Cs2NaP in P63/mmc / DFT (LDA) (remark: doubtful: it relaxed to a cell whose proportions differ from the given one's by over 8%) / unit-cell volume (Z = 2) 275.5 Å³